Simulation summary

CrCoF6 (R-3) / PBEsol+DMFT / largest screened d-shell local moment in the paramagnetic phase 3.861 μ_B / maximum instantaneous local moment of a d shell 3.878 μ_B
rhombohedral Cr1 Fe3 Nb2 (#166), neutral chromium vacancy defect (Vac$_{\mathrm{Cr}}$), periodic cell with 24 atoms / PBEsol+DMFT / largest screened d-shell local moment in the paramagnetic phase 0.680 μ_B / maximum instantaneous local moment of a d shell 2.028 μ_B
orthorhombic triiron boride (Fe$_3$B) (#62), (010)-plane biaxial strain: +2% / PBEsol+DMFT / largest screened d-shell local moment in the paramagnetic phase 1.398 μ_B / maximum instantaneous local moment of a d shell 2.171 μ_B / quasiparticle mass enhancement 1/Z 2.554
tetragonal Co3 Mn1 Ni12 (#123) / PBEsol+DMFT / largest screened d-shell local moment in the paramagnetic phase 3.420 μ_B / maximum instantaneous local moment of a d shell 3.608 μ_B